DFT results

r²SCAN+rVV10 predicts that Im-3m Na (110) on a P6_3/mmc Ti2InN (0001) substrate has a work of separation of 1.45 J/m², a shortest distance across of 2.99 Å and a contact potential of -2.00 eV.
r²SCAN shifted to the HSE06 gap gives CaO3 in No. 41 a refractive index at long wavelengths of 1.71, an electronic permittivity of 2.92, a refractive index at 589 nm of 1.73, a birefringence at long wavelengths of 0.066, a birefringence at 589 nm of 0.070 and a Abbe number of 51.
r2SCAN meta-GGA gives 119Sn Mössbauer spectroscopy of Ba2MgPd3Sn4 in No. 115 a mean isomer shift against CaSnO3 or SnO2 of 1.97 mm/s.
r2SCAN meta-GGA predicts that zinc blende CdSe (ε_biax = -3% in the (110) plane, all other strains zero) has a lowest optical phonon at the zone centre (negative if imaginary) of 179.6 cm⁻¹.
r²SCAN+rVV10 predicts that RbAgPuTe3 in No. 63 has a nearest neighbours (Ag–Te) of 2.76 Å, a nearest neighbours (Pu–Te) of 3.07 Å and a nearest neighbours (Rb–Te) of 3.65 Å.
r²SCAN+rVV10 with HSE06 band edges predicts that P63/mmc LaSeF(0001) on R-3c Al2O3(0001) has a valence offset (film less substrate) of 2.27 eV and a conduction offset (film less substrate) of -3.48 eV.
MS-PBEl gives the (110) surface plane of MgWRh2 in No. 123 (8.1 Å thick layer) a work function of 4.50 eV.
r²SCAN+rVV10 with HSE06 band edges gives substitutional nickel on the magnesium site (NiMg) in Mg3HgTe4 in No. 215 (defect formation energy minimized over growth conditions) a formation energy with Fermi level in mid gap of 0.91 eV.
r²SCAN+rVV10 gives Ag3SiTe4 in No. 121 a shear modulus of 9.0 GPa, a Young's modulus of 25.5 GPa, a Poisson ratio of 0.41, a density of 5.97 g/cm³, a hydrostatic bulk modulus of 49.9 GPa and a universal anisotropy index of 1.5.
r²SCAN+U gives Ba2GdMoO6 in No. 12 a theoretical least direct gap of 0.91 eV.
r2SCAN meta-GGA predicts that Hf6CoTe2 in No. 189 has a states at the Fermi level per eV per atom of its element (Hf 5d) of 0.57, a states at the Fermi level per eV per atom of its element (Co 3d) of 0.47, a states at the Fermi level per eV per atom of its element (Te 5s) of 0.010 and a states at the Fermi level per eV per atom of its element (Te 5p) of 0.036.
r2SCAN meta-GGA predicts that AgBSe2 in Cc has an elastic constant (C46) of -12.4 GPa.
r2SCAN meta-GGA gives Nb2NiRh2 in No. 12 an electrons per atom (filled shells, Nb 4d) of 4.2, a band centre from the Fermi level (filled shells, Nb 4d) of -2.68 eV, an electrons per atom (filled shells, Ni 3d) of 8.8, a band centre from the Fermi level (filled shells, Ni 3d) of -1.88 eV, an electrons per atom (filled shells, Rh 4d) of 8.2 and a band centre from the Fermi level (filled shells, Rh 4d) of -3.08 eV.
PET-OMat-S+D3(BJ) (machine-learned potential) gives Au2N2C2SO in Pm (+3% biaxial strain in the (001) plane) a lowest optical phonon at the zone centre (negative if imaginary) of 65.61 cm⁻¹.
r²SCAN+rVV10 with HSE06 band edges gives antisite copper on the cadmium sublattice (CuCd) in Cu2CdGeTe4 in No. 121 (defect formation energy minimized over growth conditions) a formation energy with Fermi level at valence band top (charge 0) of 0.42 eV and a formation energy with Fermi level at valence band top (charge -1) of 0.45 eV.
r²SCAN+rVV10 predicts that Fm-3m Co (100) on a P2_1/c ZnAs2 (100) substrate has a shortest distance across of 2.30 Å and an interface dipole of -0.12 eV.
r²SCAN+rVV10 predicts that Ca5Cd2O7 in No. 166 has a bulk modulus of 129 GPa.
r2SCAN meta-GGA gives NaBaPdF6 in No. 5 a magnetisation of 0.076 T.
OFR2 gives α-Sb2Te3 an elastic constant C33 of 18.2 GPa, an elastic constant C44 of 11.8 GPa and an elastic constant C66 of 25.1 GPa.
r2SCAN meta-GGA predicts that RhPtGa3 in No. 71 has a field gradient Vzz (Rh) of -6.28 ×10²¹ V/m² and a field gradient's asymmetry (Rh) of 0.03.
HSE12 gives Cs2FeBrF6 in No. 139 (uniaxially strained by -1.2% along [110]) a net moment of 0.50 μB/atom.
HSE06 hybrid DFT gives Nb3WO6 in No. 146 a density of states within about 0.2 eV of the Fermi level of 0.475 states/eV per atom.
PBE+U predicts that triclinic Ag2Mo2O7 (remark: it relaxed far from the starting structure) has an energy of formation of -1.49 eV/atom.
r²SCAN + spin-orbit coupling gives electrons in BaTe2 in Pnma (remark: The undoped crystal's own electrons and holes change the coefficient by 10 μV/K or more up to 10¹⁸ per cm³ at 600 K and up to 10¹⁹ at 900 K, and the second set's often at heavier doping and lower temperature too. Those values hang on the gap, and on giving electrons and holes the same relaxation time. r2SCAN usually makes a gap too narrow. HSE06 gives these bands a gap of 0.76 eV) a Seebeck coefficient at 300 K (doping 1e+18 per cm³) of -518 μV/K, a Seebeck coefficient at 300 K (doping 1e+19 per cm³) of -322 μV/K, a Seebeck coefficient at 300 K (doping 1e+20 per cm³) of -135 μV/K and a Seebeck coefficient at 300 K (doping 1e+21 per cm³) of -29 μV/K.